Computed values

Q: What does r²SCAN give for Ca$_{2}$PuTiN$_{4}$ (P2/m)?
A: The plasma frequency is 0.69 eV, the rms Fermi velocity is 2.21 ×10⁵ m/s, the resistivity times mean free path is 258 ×10⁻¹⁶ Ω m², the lowest plasma frequency is 0.46 eV, the highest plasma frequency is 0.94 eV and the resistivity times mean free path along best axis is 144 ×10⁻¹⁶ Ω m².

Task: estimate the HSE result for C$_{10}$H$_{13}$NO$_{4}$ (P$\bar{1}$).
Answer: calculated least direct gap 4.73 eV and calculated band gap with spin-orbit coupling 4.69 eV

Task: estimate the HSE result for TlCdVBr$_{6}$ (C2).
Answer: sizes of the largest moments within atomic spheres (V) 1.84 μB

Q: What does r2SCAN+rVV10 shifted to the HSE06 gap give for CsPtS$_{2}$ (Cmcm)?
A: The calculated onset above band gap is 0.03 eV, the onset of direct absorption at 10 per μm is 0.82 eV and the efficiency of an ideal solar cell 0.5 μm thick by direct absorption is 24.7 %.

Q: What does HSE give for a substitutional Bi impurity at the Ca site ($\mathrm{Bi_{Ca}}$) in orthorhombic CaVO$_{3}$ (Pnma) (substituted fraction x = 1/8) (remark: doubtful: it includes the strain energy of another functional's geometry)?
A: The substitution energy is 0.22 eV.

Q: What does r²SCAN give for Ba$_{2}$NiPt$_{3}$Sb$_{4}$ (P$\bar{4}$m2)?
A: The nearest neighbours (Ni–Sb) is 2.69 Å, the nearest neighbours (Pt–Sb) is 2.69 Å and the nearest neighbours (Ba–Ni) is 3.50 Å.

Task: estimate the r²SCAN result for CaPdP$_{2}$O$_{7}$ (Imma).
Answer: electron Frohlich coupling 8.11, hole Frohlich coupling 4.72 and mean longitudinal polar phonon 44 meV

Q: What does HSE06+D3(BJ) give for S incorporated on the Cl sublattice (S_Cl) (site 1 of 3) in ordered RuCl₂.₅Br₀.₅ (Amm2, No. 38) (1 in every 20 substituted)?
A: The density of states within about 0.4 eV of the Fermi level is 0.305 states/eV per atom.